Computed values

compound	functional	remark	inverse interface capacitance with frozen ions [m²/F]	added equivalent oxide thickness with frozen ions [Å]
trigonal Mg(OH)<sub>2</sub> (0001)/cubic Al (111) junction	r2SCAN+rVV10	an idealized interface; this method failed its lab check	5.0	1.7
cubic BN (110)/cubic Au (110) junction	r2SCAN+rVV10	an idealized interface; this method failed its lab check	-0.4	-0.1